We ran PET-OMat-S (machine-learned potential) on tetragonal Mg-Zr-Co-In compound MgZrCoIn (space group P4/nmm) and found that its ΔE vs. F4̄3m order is 78.80 meV/atom.